Computed values

* Ni8Sn (I4/mmm): DFT-LDA net magnetic moment μ 0.19 Bohr magnetons per atom
* triclinic KLi2ReBr8 (P-1, #2): r2SCAN+rVV10 net magnetic moment μ 0.00 Bohr magnetons per atom